{"compound": "Cs2CrClBr5", "space_group": "I4mm", "system": "antiferromagnetic order between adjacent (001) planes", "method": "AM05", "remark": "doubtful: it includes the strain energy of another functional's geometry", "total energy with respect to the ferromagnetically initialized calculation [meV per Cr atom]": 13.12}